Computed values

* RaNiBr6 (No. 166), on the lattice of RaPdBr6: hybrid DFT (HSE06) (remark: doubtful) calculated smallest direct gap 0.838 eV
* zinc-blende CdS: hybrid DFT (HSE06) calculated smallest direct gap 2.095 eV, hole mass (harmonic mean over directions) 0.369 m_e [experiment: band gap 2.42 eV (sphalerite, 298 K); CdS (P63mc): hole mass 0.8 m_e (300 K)]
* HgZn2Te3 (No. 156): DFT-LDA (remark: doubtful: the gap is so narrow that the bands may be crossed or inverted) calculated smallest direct gap 0.052 eV
* chalcopyrite CuGaS2 (I-42d), -3.6% biaxial strain in the (110) plane, other dimensions held: DFT (r2SCAN) calculated smallest direct gap 1.648 eV [experiment: unstrained CuGaS2 (I-42d): band gap 2.43 eV]